DFT results

KS (P63/mmc), started as wurtzite; rSCAN (remark: doubtful: it includes the strain energy of another functional's geometry); ΔE relative to P-62m: 775.0 meV per atom